Simulation summary

According to r2SCAN, a dilute Cu solute in VNbP (#62) (remark: it replaces P) has a solution enthalpy at the solid solubility limit of -0.40 eV and a ΔV of 1.7 Å³ per solute atom. According to r2SCAN, a dilute O dopant on a N site in rocksalt tantalum(III) nitride has a solution enthalpy at the solid solubility limit of 0.68 eV and a ΔV of 3.6 Å³ per solute atom. According to r2SCAN, a dilute Ba dopant on a Hf site in B1 hafnium(III) nitride has a solution enthalpy at the solid solubility limit of 3.99 eV and a ΔV of 14.7 Å³ per solute atom. At the r2SCAN+rVV10 level, a dilute Al solute in hexagonal Sb2Te (remark: it replaces Sb) shows a solution enthalpy at the solid solubility limit of 0.41 eV and a ΔV of -9.6 Å³ per solute atom.